When Rb2PdH6 in Fm-3m, no. 225 is calculated with DFT (PBEsol), the bulk modulus is 15 GPa.
We ran DFT (r2SCAN) on MgPd2CuGa2 in P-3m1, no. 164 and found that its bulk modulus is 90 GPa.
When 14H-SiC in P3m1 is calculated with DFT (r2SCAN), the bulk modulus is 228 GPa. In the lab, SiC (β (cubic), F-43m) shows a bulk modulus of 224 GPa.
We ran WC on KRbTe in F-43m and found that its bulk modulus is 14 GPa.